Simulation summary

Calculations on magnesium titanate (P1̄, no. 2) with DFT (r2SCAN) yield a calculated band gap of 3.97 eV. When MgTiO3 (geikielite, R-3) is measured, the band gap is 3.7 eV.